According to DFT (r2SCAN), ScAu2In in Fm-3m has a superconducting gap Δ of 0.22 meV, a superconducting gap spread of 57 %, a London magnetic penetration depth of 41 nm, a coherence length ξ of 450 nm, a phonon-enhanced Sommerfeld coefficient of 6.8 mJ/(K² mol of formula units) and a total DOS at the Fermi level (both spins) of 0.43 per eV per atom.
At the DFT (r2SCAN) level, ZrNiBi in F-43m shows a superconducting gap Δ of 0.40 meV, a superconducting gap spread of 30 %, a London magnetic penetration depth of 60 nm, a coherence length ξ of 140 nm, a phonon-enhanced Sommerfeld coefficient of 8.1 mJ/(K² mol of formula units) and a total DOS at the Fermi level (both spins) of 0.69 per eV per atom.